Simulation summary

WP<sub>2</sub>O<sub>7</sub> (P2<sub>1</sub>, monoclinic); r²SCAN+U; electron occupation of the 5d subshell per tungsten atom: 3.5; centre of gravity of the occupied W 5d states with respect to the top of the valence band: -4.02 eV; electron occupation of the 3p subshell per phosphorus atom: 1.1; centre of gravity of the occupied P 3p states with respect to the top of the valence band: -7.26 eV; electron occupation of the 2p subshell per oxygen atom: 5.0; centre of gravity of the occupied O 2p states with respect to the top of the valence band: -4.88 eV
Pd<sub>3</sub>CoSc<sub>4</sub> (P4/mmm, tetragonal); DFT (r2SCAN); 11 component of the elastic stiffness tensor in Voigt notation: 167 GPa; 12 component of the elastic stiffness tensor in Voigt notation: 78.3 GPa; 13 component of the elastic stiffness tensor in Voigt notation: 93.1 GPa; 33 component of the elastic stiffness tensor in Voigt notation: 173 GPa; 44 component of the elastic stiffness tensor in Voigt notation: 47.6 GPa; 66 component of the elastic stiffness tensor in Voigt notation: 50.6 GPa
AgInW2O8 (P2/c), N on O's site, site 4g at 0.38 0.12 0.9; DD-RSH-CAM; (−1/+1) defect level above the top of the valence band: 1.66 eV; (−1/+1) defect level below the bottom of the conduction band: 3.05 eV
Ga<sub>2</sub>NiLa (Cmcm, orthorhombic); DFT (r2SCAN); bulk elastic modulus: 87 GPa
Ru<sub>3</sub>YbBa<sub>4</sub>O<sub>12</sub> (Cm, monoclinic), absolute temperature 600 K; DFT (r2SCAN); cubic anharmonic force as a percentage of the harmonic force at classical thermal displacements: 24; four-phonon scattering as a percentage of all scattering of heat-carrying phonons: 19; off-diagonal contribution to lattice thermal conductivity in percent: 38
TlBaUSe4 (I4mm); r²SCAN+rVV10; NN U–Se separation: 2.64 Å; NN Tl–Se separation: 3.08 Å; NN Ba–Se separation: 3.17 Å
PbCa<sub>3</sub>H<sub>2</sub> (Cmcm, orthorhombic); DFT (r2SCAN); per-axis rms displacement of Ca atoms from equilibrium at 0 K: 0.057 Å; per-axis rms displacement of Pb atoms from equilibrium at 0 K: 0.038 Å; per-axis rms displacement of H atoms from equilibrium at 0 K: 0.135 Å
MoMnRh2 (I4/mmm); DFT (r2SCAN); bulk elastic modulus: 219 GPa
Ag32Cu15Ge2O4(PO4)15 (P1); DFT (r2SCAN) (remark: or more); maximum directional electron effective mass: 50 m₀; effective hole mass m<sub>h</sub>* along the direction of largest mass: 50 m₀
Ti<sub>6</sub>O<sub>13</sub>H<sub>2</sub> (C2/m, monoclinic), absolute temperature 300 K; DFT (r2SCAN); κ<sub>lat</sub>: 5.9 W/(m K); monoisotopic lattice thermal conductivity: 5.9 W/(m K); κ<sub>ph</sub> with boundary scattering for 100 nm grains: 4.1 W/(m K); lattice thermal diffusivity (D<sub>lat</sub>): 2.5 mm²/s; isochoric heat capacity per unit volume: 2.38 MJ/(m³ K)
InMg<sub>5</sub> (R32, rhombohedral); DFT (LDA); near-Fermi-level density of states (DOS, window half-width ≈ 0.2 eV): 0.420 states/eV per atom
Zr2Cu5Zn5 (Pmmm); DFT (r2SCAN); 11 component of the elastic stiffness tensor in Voigt notation: 255 GPa; 12 component of the elastic stiffness tensor in Voigt notation: 74.7 GPa; 13 component of the elastic stiffness tensor in Voigt notation: 80.6 GPa; 22 component of the elastic stiffness tensor in Voigt notation: 229 GPa; 23 component of the elastic stiffness tensor in Voigt notation: 95.1 GPa; 33 component of the elastic stiffness tensor in Voigt notation: 231 GPa
CuCoY (Imma, orthorhombic); DFT (r2SCAN); V/N: 16.1 Å³ per atom
Nb<sub>3</sub>SI<sub>3</sub>Cl<sub>4</sub> (P3m1, trigonal); r²SCAN+rVV10; layer exfoliation energy: 15.5 meV/Å^2; exfoliation energy per atom: 64 meV per atom; electrostatic potential step across the monolayer: 0.15 eV
InMg<sub>2</sub>AgS<sub>4</sub> (I-42m, tetragonal); DFT (r2SCAN); ε<sub>s</sub>: 7.5
CdSnSbP (Cc), P vacancy; r²SCAN+rVV10 with HSE06 band edges (remark: further charges may be stable); unpaired-spin count for q = 0: 1; unpaired-spin count for q = -1: 0.00